LaO$_4$Sc$_2$ (Cmcm); r2SCAN; elastic constant (C11) 296 GPa; elastic constant (C12) 113 GPa; elastic constant (C13) 109 GPa; elastic constant (C22) 261 GPa; elastic constant (C23) 130 GPa; elastic constant (C33) 278 GPa
ordered Cd$_{0.25}$Zn$_{0.75}$Te (I$\bar{4}$2m); PBEsol; bulk modulus 48 GPa
β-Ge$_3$N$_4$ (P6$_3$/m); r2SCAN; formation energy -0.16 eV/atom [experimental value: Ge3N4 (phase not stated): formation enthalpy -15.7 kcal/mol, or -0.0973 eV/atom (298 K)]
Ca2AlF7 (Pnma), neutral Al vacancy, Al-rich; r2SCAN; formation energy 17.84 eV
olivine CoMgO$_4$Si; r2SCAN+U; rms displacement at 298 K (Si, a) 0.063 Å; rms displacement at 298 K (Si, b) 0.063 Å; rms displacement at 298 K (Si, c) 0.054 Å; rms displacement at 298 K (O, a) 0.077 Å; rms displacement at 298 K (O, b) 0.075 Å; rms displacement at 298 K (O, c) 0.068 Å
ZrPd9Bi2 (P4/mmm); r2SCAN; bulk modulus 150 GPa
Li2MgTiO4 (Pmn21); HSE06; calculated least direct gap 6.89 eV
KPo$_2$Y (R$\bar{3}$m); r2SCAN+rVV10; field gradient Vzz (K) -0.76 ×10²¹ V/m²; field gradient's asymmetry (K) 0.00; quadrupole coupling size (K) 1.10 MHz; highest NQR line (K) 0.551 MHz; field gradient Vzz (Y) -0.189 ×10²¹ V/m²; field gradient's asymmetry (Y) 0.00